When BaBi2Ru8O24 (#148) is calculated with r2SCAN+rVV10, the magnetic moment per formula unit is 0.00 μB.
When SrLaNiO4 (I4mm) is calculated with r2SCAN+U, the magnetic moment per formula unit is 1.00 μB.
We ran LAK on Fe3Co2Mn (#123) (remark: another spin order may be lower) and found that its magnetic moment per formula unit is 15.08 μB.
We ran r2SCAN+U on Na2Co5I12 (#10) (remark: the magnetic order is undecided) and found that its magnetic moment per formula unit is 3.00 μB.
When BaCaMnF6 (Aea2) is calculated with DFT-r2SCAN, the magnetic moment per formula unit is 0.00 μB.
When NbReSi (#189) is calculated with DFT-r2SCAN, the magnetic moment per formula unit is 0.00 μB.
When antiperovskite Sr3GeO (#62) is calculated with r2SCAN+rVV10, the magnetic moment per formula unit is 0.00 μB.
When LiBe2BS4 (#31) is calculated with DFT-PBE, the magnetic moment per formula unit is 0.00 μB.
When LiTiF4 (#65) is calculated with r2SCAN+U, the magnetic moment per formula unit is 0.00 μB.
When Mg2RhCuSb2 (#122) is calculated with r2SCAN+rVV10, the magnetic moment per formula unit is 0.00 μB.
When Al5C3N (P63mc) is calculated with DFT-r2SCAN, the magnetic moment per formula unit is 0.00 μB.
When HfZrVTe2Se4 (#1) is calculated with HISS (remark: another spin order may be lower), the magnetic moment per formula unit is 1.64 μB.
We ran DFT-r2SCAN on Ti3Fe5As4 (#6) and found that its magnetic moment per formula unit is 0.00 μB.
When RuPtAl2 (#123) is calculated with DFT-r2SCAN, the magnetic moment per formula unit is 0.00 μB.
We ran DFT-PBEsol on LaMoN3 (#15) and found that its magnetic moment per formula unit is 0.00 μB.
When La6RuBi2 (#189) is calculated with r2SCAN+rVV10, the magnetic moment per formula unit is 2.47 μB.